Simulation summary

| Crystal | Method | Net magnetic moment [μB/formula unit] |
|---|---|---|
| cubic Laves phase Zn2Hf | vdW-DF2 | 0.59 |